formula, symmetry, theory, result
tetragonal Mg2Ti2Pd, I4/mmm, DFT-PBEsol, unit cell volume (Z = 2) 177.3 Å³
trigonal MgZn3Se2Te2, P3m1, DFT-HSE06, unit cell volume (8 atoms) 216.7 Å³
monoclinic Cs2CaCd2Se4, C2/m, PET-MAD-S 1.6 (machine-learned potential), unit cell volume (18 atoms) 581.6 Å³
orthorhombic Au5Zn3, Immm, DFT-r2SCAN, unit cell volume (16 atoms) 258.9 Å³; volume per atom 16.18 Å³
tetragonal VWB2, I41md, DFT-r2SCAN, unit cell volume (Z = 4) 154.4 Å³
MnCu4, I4/m, DFT-r2SCAN, volume of the conventional unit cell (10 atoms) 120.4 Å³
tetragonal TiTaMo2, P4/mmm, DFT-PBE, unit cell volume 65.58 Å³; number of formula units Z 1
monoclinic Nb3Mn8Zn, Cm, DFT-r2SCAN, conventional cell volume (Z = 2) 346.3 Å³